Simulation summary

formula, symmetry, theory, spin-spiral energy gain over the lowest collinear state [meV per magnetic atom], turn angle per unit length of the magnetic spiral [° per nm], spin-spiral period length 2π/q [Å], canting angle from collinear alignment of the spin spiral's closest spins that rotate relative to each other [degrees]
Mg5V3O8, R-3m, r2SCAN+U, 4.0, 399, 9, 60